First-principles data

crystal	space group	functional	result
Br1 N1 Re1	Pmmn	r²SCAN+rVV10	cell volume V (6 atoms) 104.3 Å³; volume per atom 17.38 Å³
Ag2 S1	P2_12_12_1	SOGGA	cell volume V (12 atoms) 204.7 Å³
Ga1 Ni1 O3	P6_3/mmc	SevenNet-0 (machine-learned potential)	cell volume V (10 atoms) 104.0 Å³
In1 N2 Ti3	P6_3/mmc	r²SCAN	cell volume V (Z = 2) 152.0 Å³
Ba1 Bi1 Cr2 O8	C2/m	r²SCAN+U	cell volume V (Z = 2) 426.0 Å³
Sb1 Si1 Te3	P-31m	HSE06+D3	cell volume V (Z = 2) 297.5 Å³; volume per atom 29.75 Å³
Cd3 K5 O8 Rb5	Cm	r²SCAN	cell volume V 871.1 Å³; number of atoms in the cell 42
Cr1 Ti2	I4/mmm	PET-OMat-S (machine-learned potential)	cell volume V 91.26 Å³; number of formula units Z 2
As1 In6 Sb5	Cm	PBE+D3	cell volume V (24 atoms) 834.7 Å³
Y3Sc3FeSb2	Amm2	r²SCAN	cell volume V (18 atoms) 440.0 Å³
La2AuGe	Fm-3m	HISS+SOC	cell volume V (16 atoms) 433.0 Å³
Ca2 La1 Sr3 Te6	C2/m	r²SCAN+rVV10	cell volume V (24 atoms) 830.2 Å³
MgO	Fm-3m	LDA	cell volume V 72.18 Å³; number of formula units Z 4; volume per atom 9.023 Å³
Bi1 Pb1	R-3m	PET-MAD-S 1.6 (machine-learned potential)	cell volume V (hexagonal axes, 6 atoms) 190.7 Å³
ordered Sr0.5Ca0.5P2	C2	GGA-PBEsol	cell volume V 254.3 Å³; number of atoms in the cell 12
Y2AgGe3	Fmmm	r²SCAN	cell volume V 1012 Å³; number of atoms in the cell 48; volume per atom 21.09 Å³
vacancy-ordered double perovskite Cs2SnBr6	-	r²SCAN	cell volume V 1323 Å³; number of atoms in the cell 36
rhombohedral Bi2Se3	-	r²SCAN+D3(BJ)	cell volume V (hexagonal axes, 15 atoms) 435.2 Å³
Ca2Sb	I4/mmm	r²SCAN+rVV10	cell volume V (12 atoms) 374.2 Å³; volume per atom 31.18 Å³
Ag3 In3 Li2	Cm	PET-OMAD-S (machine-learned potential)	cell volume V 288.7 Å³; number of formula units Z 2
Ge1 O6 Sc1 Ta1	P4_2nm	GGA-PBEsol	cell volume V (Z = 2) 198.0 Å³; volume per atom 11.00 Å³
Hf2 O9 P2	I4/m	r²SCAN	cell volume V 530.4 Å³; number of atoms in the cell 26
Al31 Sn1	Pm-3m	r²SCAN	cell volume V 525.1 Å³; number of formula units Z 1
Al1 C2 O6 Tl1	R-3	r²SCAN	cell volume V (hexagonal axes) 364.2 Å³; number of formula units Z 3
C2 Li1 Mn1 O6	P2/c	r²SCAN+U	cell volume V 186.0 Å³; number of formula units Z 2; volume per atom 9.300 Å³
K3Sr2RhO6	C2/m	r²SCAN	cell volume V (Z = 2) 384.5 Å³; volume per atom 16.02 Å³
Ir1 Sn1	Pm-3m	r²SCAN	cell volume V 34.79 Å³; number of atoms in the cell 2; volume per atom 17.39 Å³
Al1 H1 La1 Si1	I4_1md	r²SCAN	cell volume V (Z = 4) 278.7 Å³
Ce1 Ga6 Pd1	P4/mmm	MACE-MPA-0 (machine-learned potential)	cell volume V (Z = 1) 154.4 Å³
Co16 La2 Ti1	R3m	GGA-PBE	cell volume V (hexagonal axes) 756.4 Å³; number of formula units Z 3; volume per atom 13.27 Å³
Er1 K1 Te2	R-3m	HISS	cell volume V (hexagonal axes, Z = 3) 423.6 Å³
ZnCdSSe	Pm	SevenNet-0 (machine-learned potential)	cell volume V 198.4 Å³; number of formula units Z 2